Calculated properties

compound  theory  remark  calculated E_gap (excl. tail states) [eV]
germanium-arsenic-tellurium glass (28 at.% Ge, 24 at.% As and 48 at.% Te)  HSE06  a learned potential made the glass  1.351
germanium-selenium glass (24 at.% Ge and 76 at.% Se)  HSE06  a learned potential made the glass  2.441